First-principles data

At the HSE06 level, NiGe(212)/Ge(001) interface with Pt substituted for Ni (1.55×10¹⁴ cm⁻²) (remark: an idealized interface; the same calculation in r2SCAN failed its lab check) shows an n-type Schottky barrier height of 0.60 eV and a φB,p of 0.14 eV.
At the r2SCAN with HSE06 band edges level, a niobium/F-terminated diamond (111) Schottky junction (remark: this method failed its lab check) shows a Schottky barrier height for electrons of 0.82 eV and a Schottky barrier height for holes of 4.48 eV.
At the r2SCAN+rVV10 with HSE06 band edges level, HoMg (111)/hexagonal molybdenum ditelluride (0001) (remark: this method failed a lab check: a barrier's change between two metals on one substrate; 4f levels left out) shows a Schottky barrier height for electrons of 0.344 eV and a Schottky barrier height for holes of 0.864 eV.
According to r2SCAN with HSE06 band edges, a Ca3Au/gallium nitride (10-10) Schottky junction (remark: this method failed its lab check) has a Schottky barrier height for electrons of 1.03 eV and a Schottky barrier height for holes of 2.12 eV.
According to r2SCAN+rVV10 with HSE06 band edges, LaMg (100)/indium arsenide (100) (remark: this method failed a lab check: a barrier's change between two metals on one substrate) has a Schottky barrier height for electrons of -0.57 eV and a Schottky barrier height for holes of 0.86 eV.
At the r²SCAN level, chlorine in an interstitial site at the Si0.5Ge0.5(001)/C49-TiSi2(010) interface (1.62×10¹⁴ cm⁻²) (remark: the Fermi level reaches a band edge; a lone dopant may differ; an idealized interface; this method failed its lab check) shows an n-type Schottky barrier height of 0.55 eV and a φB,p of 0.04 eV.
According to r2SCAN with HSE06 band edges, a palladium monogermanide/gallium antimonide (001) Schottky junction (remark: this method failed a lab check: a barrier's change between two contacts on one III–V crystal; this method failed a lab check: a barrier's change between two nitrides or other such compounds on Si or Ge) has a Schottky barrier height for electrons of 0.396 eV and a Schottky barrier height for holes of 0.142 eV.
According to r2SCAN with HSE06 band edges, a MgEr/silicon (111) Schottky junction (remark: this method failed its lab check; 4f levels left out) has a Schottky barrier height for electrons of 0.24 eV and a Schottky barrier height for holes of 0.87 eV.
At the r2SCAN+rVV10 with HSE06 band edges level, NdZn (110)/zinc oxide (11-20) (remark: this method failed a lab check: a barrier's change between two metals on one substrate; 4f levels left out) shows a Schottky barrier height for electrons of -0.0767 eV and a Schottky barrier height for holes of 2.60 eV.
At the r2SCAN with HSE06 band edges level, a Ta2Se/indium phosphide (110) Schottky junction (remark: this method failed its lab check) shows a Schottky barrier height for electrons of 0.23 eV and a Schottky barrier height for holes of 1.10 eV.
According to r2SCAN+rVV10 with HSE06 band edges, Ti5Al2C3 (0001)/InGaN2 (100) [wurtzite (11-20)] (remark: this method failed a lab check: a barrier's change between two metals on one substrate) has a Schottky barrier height for electrons of -0.29 eV and a Schottky barrier height for holes of 1.89 eV.
According to r2SCAN+rVV10 with HSE06 band edges, MnIr (110)/gallium arsenide (110) (remark: this method failed a lab check: a barrier's change between two metals on one substrate) has a Schottky barrier height for electrons of 0.53 eV and a Schottky barrier height for holes of 0.78 eV.
According to r2SCAN+rVV10 with HSE06 band edges, palladium (100)/indium oxide (100) (remark: this method failed a lab check: a barrier's change between two metals on one substrate) has a Schottky barrier height for electrons of 0.12 eV and a Schottky barrier height for holes of 2.48 eV.
According to r2SCAN with HSE06 band edges, a NbGa3/β-Ga2O3 (001) Schottky junction (remark: this method failed its lab check) has a Schottky barrier height for electrons of 0.68 eV and a Schottky barrier height for holes of 3.51 eV.
According to r2SCAN+rVV10 with HSE06 band edges, iridium (110)/TmNiSb (110) (remark: this method failed a lab check: a barrier's change between two metals on one substrate; 4f levels left out) has a Schottky barrier height for electrons of 0.22 eV and a Schottky barrier height for holes of 0.16 eV.
At the r2SCAN+rVV10 with HSE06 band edges level, hexagonal niobium nitride (10-10)/rhombohedral indium monoselenide (0001) (remark: this method failed a lab check: a barrier's change between two metals on one substrate) shows a Schottky barrier height for electrons of 1.02 eV and a Schottky barrier height for holes of 0.11 eV.
At the r2SCAN+rVV10 with HSE06 band edges level, Pm-3m CuAu3(111) on C2/c SnNb2O6(100) (remark: this method failed a lab check: a barrier's change between two metals on one substrate) shows a Schottky barrier height for electrons of 0.939 eV and a Schottky barrier height for holes of 1.54 eV.
According to r2SCAN with hybrid band edges, the 4H-SiC/amorphous Al0.7La0.3O1.5 interface (remark: a learned potential made the glass; this method failed a lab check: barrier for electrons) has an electron tunneling barrier of 1.032 eV.
According to r2SCAN+rVV10 with HSE06 band edges, a rhodium (001)/strontium orthotitanate (001) stack has a Schottky barrier height for electrons of 0.85 eV.
At the r2SCAN+rVV10 with HSE06 band edges level, magnesium (10-11)/ferroelectric orthorhombic zirconia (110), coincidence cell 3 (remark: this method failed a lab check: a barrier's change between two metals on one substrate) shows a Schottky barrier height for electrons of 1.25 eV and a Schottky barrier height for holes of 4.25 eV. In the lab, Mg on ZrO2 shows a Schottky barrier for electrons of 2.6 eV (ALD film on (100) Si, internal photoemission).
At the r2SCAN+rVV10 with HSE06 band edges level, YPd3 (111)/ScAl3C3 (0001) (remark: this method failed a lab check: a barrier's change between two metals on one substrate) shows a Schottky barrier height for electrons of 0.697 eV and a Schottky barrier height for holes of 0.0328 eV.
According to r2SCAN with HSE06 band edges, a PdSn/gallium phosphide (001) Schottky junction (remark: this method failed its lab check) has a Schottky barrier height for electrons of 1.29 eV and a Schottky barrier height for holes of 0.94 eV.
According to r2SCAN+rVV10 with HSE06 band edges, vanadium dihydride (111)/Cu2SiSe3 (010) (remark: this method failed a lab check: a barrier's change between two metals on one substrate) has a Schottky barrier height for electrons of 0.557 eV and a Schottky barrier height for holes of 0.856 eV.
At the r2SCAN with HSE06 band edges level, a Pt3Ga/4H-SiC (0001) Schottky junction (remark: this method failed its lab check) shows a Schottky barrier height for electrons of 1.96 eV and a Schottky barrier height for holes of 1.18 eV.